Computed values

AgGaTe2 (space group I-42d)
functional: HSE
unit cell volume: 493.6 Å³
number of atoms in the cell: 16

AsGa2P (space group P3m1)
functional: MACE-MPA-0+D3(BJ) (machine-learned potential)
volume of the conventional unit cell: 259.5 Å³
number of formula units Z: 3